DFT results

MnRbO4 (#62), holes | HSE06 + SOC (remark: The holes are so heavy that they may hop rather than move in bands, which the calculation assumes) | thermoelectric power (TEP) at room temperature with doping of 1e+18 per cubic centimetre: 752 μV/K | thermoelectric power (TEP) at room temperature with doping of 1e+19 per cubic centimetre: 553 μV/K | thermoelectric power (TEP) at room temperature with doping of 1e+20 per cubic centimetre: 355 μV/K | thermoelectric power (TEP) at room temperature with doping of 1e+21 per cubic centimetre: 162 μV/K
ScHCl (#166), electrons | r2SCAN + SOC (remark: The undoped crystal's own electrons and holes change the coefficient by 10 μV/K or more up to 10²¹ per cm³ at 300 K, up to 10²¹ at 600 K and up to 10²¹ at 900 K, and the second set's often at heavier doping and lower temperature too. Those values hang on the overlap, and on giving electrons and holes the same relaxation time. r2SCAN can close a real gap. HSE06 gives these bands no gap) | thermoelectric power (TEP) at room temperature with doping of 1e+18 per cubic centimetre: -31 μV/K | thermoelectric power (TEP) at room temperature with doping of 1e+19 per cubic centimetre: -31 μV/K | thermoelectric power (TEP) at room temperature with doping of 1e+20 per cubic centimetre: -32 μV/K | thermoelectric power (TEP) at room temperature with doping of 1e+21 per cubic centimetre: -30 μV/K
Ag2SiO3 (#19), holes | r2SCAN + SOC (remark: The undoped crystal's own electrons and holes change the coefficient by 10 μV/K or more up to 10¹⁹ per cm³ at 900 K, and the second set's often at heavier doping and lower temperature too. Those values, of which some even have their sign reversed, hang on the gap, and on giving electrons and holes the same relaxation time. r2SCAN usually makes a gap too narrow. HSE06 gives these bands a gap of 2.00 eV) | thermoelectric power (TEP) at room temperature with doping of 1e+18 per cubic centimetre: 637 μV/K | thermoelectric power (TEP) at room temperature with doping of 1e+19 per cubic centimetre: 439 μV/K | thermoelectric power (TEP) at room temperature with doping of 1e+20 per cubic centimetre: 244 μV/K | thermoelectric power (TEP) at room temperature with doping of 1e+21 per cubic centimetre: 74 μV/K
ScMgYS4 (#74), holes | HSE06 + SOC | thermoelectric power (TEP) at room temperature with doping of 1e+18 per cubic centimetre: 557 μV/K | thermoelectric power (TEP) at room temperature with doping of 1e+19 per cubic centimetre: 362 μV/K | thermoelectric power (TEP) at room temperature with doping of 1e+20 per cubic centimetre: 187 μV/K | thermoelectric power (TEP) at room temperature with doping of 1e+21 per cubic centimetre: 75 μV/K
SrZnBi2 (I4/mmm), electrons | r2SCAN + SOC (remark: The undoped crystal's own electrons and holes change the coefficient by 10 μV/K or more up to 10²⁰ per cm³ at 300 K, up to 10²¹ at 600 K and up to 10²¹ at 900 K, and the second set's often at heavier doping and lower temperature too. Those values hang on the overlap, and on giving electrons and holes the same relaxation time. r2SCAN can close a real gap. HSE06 gives these bands no gap) | thermoelectric power (TEP) at room temperature with doping of 1e+18 per cubic centimetre: -33 μV/K | thermoelectric power (TEP) at room temperature with doping of 1e+19 per cubic centimetre: -35 μV/K | thermoelectric power (TEP) at room temperature with doping of 1e+20 per cubic centimetre: -56 μV/K | thermoelectric power (TEP) at room temperature with doping of 1e+21 per cubic centimetre: -57 μV/K
Ga2Ag2GeO6 (#12), electrons | r2SCAN + SOC | thermoelectric power (TEP) at room temperature with doping of 1e+18 per cubic centimetre: -380 μV/K | thermoelectric power (TEP) at room temperature with doping of 1e+19 per cubic centimetre: -192 μV/K | thermoelectric power (TEP) at room temperature with doping of 1e+20 per cubic centimetre: -58 μV/K
BeP2 (#15), electrons | r2SCAN + SOC (remark: The undoped crystal's own electrons and holes change the coefficient by 10 μV/K or more up to 10¹⁸ per cm³ at 900 K, and the second set's often at heavier doping and lower temperature too. Those values hang on the gap, and on giving electrons and holes the same relaxation time. r2SCAN usually makes a gap too narrow. HSE06 gives these bands a gap of 1.53 eV) | thermoelectric power (TEP) at room temperature with doping of 1e+18 per cubic centimetre: -534 μV/K | thermoelectric power (TEP) at room temperature with doping of 1e+19 per cubic centimetre: -337 μV/K | thermoelectric power (TEP) at room temperature with doping of 1e+20 per cubic centimetre: -154 μV/K | thermoelectric power (TEP) at room temperature with doping of 1e+21 per cubic centimetre: -52 μV/K
AlIn2P3 (#119), electrons | HSE06 + SOC | thermoelectric power (TEP) at room temperature with doping of 1e+18 per cubic centimetre: -254 μV/K | thermoelectric power (TEP) at room temperature with doping of 1e+19 per cubic centimetre: -114 μV/K | thermoelectric power (TEP) at room temperature with doping of 1e+20 per cubic centimetre: -93 μV/K | thermoelectric power (TEP) at room temperature with doping of 1e+21 per cubic centimetre: -42 μV/K